Calculations on Fe4Te3Se [Cmm2, no. 35] with r2SCAN+rVV10 yield a me*[100] of 1.7 m_e, a conduction-band effective mass along b of 2.8 m_e and an electron effective mass along c of 3.9 m_e.
Calculations on K2SnTeO6 [R3] with r2SCAN yield an in-plane (ab) electron effective mass of 0.42 m_e and an electron effective mass along c of 0.74 m_e.
With r2SCAN+rVV10, we obtain for PbGd2I2 [P-3m1] an in-plane (ab) electron effective mass of 0.27 m_e and an electron effective mass along c of 1.0 m_e.
With r2SCAN+rVV10, we obtain for FrAuSiS3 [C2/m] a conduction-band effective mass along b of 0.25 m_e, an electron effective mass along c of 0.56 m_e and an electron effective mass perpendicular to the bc plane of 4.9 m_e.
Experiment gives SiO2 (amorphous) an electron mass of 0.5 m_e (film, tunnelling effective mass, thermally grown thin oxide, Fowler-Nordheim tunnelling). Calculations on SiO2 [C2/c, no. 15] with r2SCAN yield a me* at 4° from c of 0.60 m_e, an effective electron mass at 4° to the a* axis of 0.63 m_e and a conduction-band effective mass along b of 0.64 m_e.
With r2SCAN, we obtain for La6N3S4Br [Pnma, no. 62] a me*[100] of 1.4 m_e, a conduction-band effective mass along b of 1.4 m_e and an electron effective mass along c of 5.7 m_e.
Calculations on C14H14Cl2HgN2O [P-1] with r2SCAN+rVV10 yield a me* at 16° from b of 4.3 m_e, an effective mass of electrons at an angle of 20° to the normal of the ab plane of 13 m_e and an electron effective mass me* at 18° from a of 35 m_e.
With r2SCAN+U, we obtain for ZnCoGe2O6 [P-1, no. 2] an effective electron mass at 3° to the a* axis of 0.30 m_e, an electron effective mass at 16° from [011] of 0.34 m_e and an electron effective mass at 16° from [01−1] of 0.35 m_e.
With r2SCAN, we obtain for Tl2PdF4 [C2/m, no. 12] a conduction-band effective mass along b of 1.8 m_e, a me* at 9° from c of 2.5 m_e and an effective electron mass at 9° to the a* axis of 32 m_e.
With r2SCAN, we obtain for Tl2PdPt3S6 [P-3m1, no. 164] an in-plane (ab) electron effective mass of 0.46 m_e and an electron effective mass along c of 0.26 m_e.
Calculations on NaLiCu2O4 [Cm, no. 8] with r2SCAN yield a conduction-band effective mass along b of 0.61 m_e and a me*[100] of 0.99 m_e.
With r2SCAN+rVV10, we obtain for Tl2PbIn2Br6 [C2/m, no. 12] an electron effective mass me* at 4° from a of 0.32 m_e and an effective mass of electrons in the plane perpendicular to that direction of 0.39 m_e.
Calculations on ZnP2N4 [R-3, no. 148] with r2SCAN yield an in-plane (ab) electron effective mass of 1.5 m_e and an electron effective mass along c of 2.5 m_e.
With r2SCAN+rVV10, we obtain for Sr8Sb4OF2 [I4/mmm, no. 139] an in-plane (ab) electron effective mass of 0.21 m_e and an electron effective mass along c of 1.4 m_e.
With r2SCAN+rVV10, we obtain for Na5P3O10·6H2O [P-1] an electron effective mass at 23° from [101] of 0.53 m_e, an effective mass of electrons (12° from the normal to the a–c plane) of 0.54 m_e and an electron effective mass at 13° from [10−1] of 0.56 m_e.
With r2SCAN+rVV10, we obtain for MgCdTeSe [I2_12_12_1, no. 24] an electron effective mass along c of 0.18 m_e, a me*[100] of 0.19 m_e and a conduction-band effective mass along b of 0.19 m_e.
Calculations on Sr2GdBiO6 [P2_1/c, no. 14] with r2SCAN yield a conduction-band effective mass along b of 0.59 m_e, an effective mass of electrons at an angle of 15° to the normal of the ab plane of 0.61 m_e and an electron effective mass me* at 15° from a of 0.71 m_e.
With r2SCAN+rVV10, we obtain for C13H10N4O [P-1] an electron effective mass at 16° from [11−1] of 1.2 m_e, an electron effective mass at 15° from [111] of 4.6 m_e and an electron effective mass at 17° from [1−10] of 7.5 m_e.
Calculations on InBr3 [R-3, no. 148] with r2SCAN+rVV10 yield an in-plane (ab) electron effective mass of 0.42 m_e and an electron effective mass along c of 0.44 m_e.
Calculations on Na3Bi2NpSe6 [C2/m, no. 12] with r2SCAN+rVV10 yield a conduction-band effective mass along b of 0.45 m_e, a me*[100] of 0.46 m_e and a conduction-band effective mass normal to the (001) plane of 16 m_e.
With r2SCAN+U, we obtain for CaNi2O3(O2) [Pmmn, no. 59] a me*[100] of 0.54 m_e, a conduction-band effective mass along b of 2.9 m_e and an electron effective mass along c of 4.3 m_e.
Calculations on In2USnO8 [Cmmm] with r2SCAN yield a conduction-band effective mass along b of 19 m_e and a me*[100] of 38 m_e.
With r2SCAN+rVV10, we obtain for HgPoI [C2/m, no. 12] a conduction-band effective mass along b of 0.085 m_e, an effective mass of electrons at an angle of 29° to the normal of the ab plane of 0.14 m_e and an electron effective mass along [10−1] of 0.34 m_e.
With r2SCAN, we obtain for Rb3(SO4)F [I4/mcm, no. 140] an in-plane (ab) electron effective mass of 0.47 m_e and an electron effective mass along c of 0.45 m_e.
Measurements on CuInTe2 (I-42d) find an electron mass of 0.155 m_e (density-of-states, n-type, carrier concentration vs temperature) and an electron mass of 0.155 m_e (density-of-states, donor degeneracy factor 1/2 assumed, carrier concentration vs temperature). With r2SCAN+rVV10, we obtain for CuAu-ordered CuInTe2 [P-4m2, no. 115] an in-plane (ab) electron effective mass of 0.11 m_e and an electron effective mass along c of 0.12 m_e.
Calculations on LiTlMoO4 [Cm, no. 8] with r2SCAN yield an effective electron mass at 13° to the a* axis of 1.6 m_e, a conduction-band effective mass along b of 1.8 m_e and a me* at 13° from c of 1.8 m_e.
With r2SCAN+U, we obtain for Mn5V(PO4)6 [P1, no. 1] an electron effective mass at 3° from [110] of 0.82 m_e, an electron effective mass at 3° from [1−10] of 0.86 m_e and an effective mass of electrons at an angle of 2° to the normal of the ab plane of 46 m_e.
With r2SCAN+rVV10, we obtain for SrAgScTe3 [C2/m] a conduction-band effective mass along b of 0.37 m_e, an electron effective mass along c of 0.39 m_e and an electron effective mass perpendicular to the bc plane of 1.1 m_e.
Calculations on AuRhF6 [C2/m, no. 12] with r2SCAN+rVV10 yield an electron effective mass at 3° from [101] of 0.52 m_e, an electron effective mass at 3° from [10−1] of 3.3 m_e and a conduction-band effective mass along b of 18 m_e.
Calculations on C10H9AgF3N3O3S [P-1] with r2SCAN+rVV10 yield an electron effective mass at 12° from [110] of 2.5 m_e and an electron effective mass at 15° from [1−10] of 3.7 m_e.
Calculations on K2Bi2US6 [C2/m, no. 12] with r2SCAN+rVV10 yield a me*[100] of 14 m_e and a conduction-band effective mass along b of 17 m_e.
With r2SCAN+U, we obtain for Zn2CoF6 [R3, no. 146] an in-plane (ab) electron effective mass of 0.50 m_e and an electron effective mass along c of 0.52 m_e.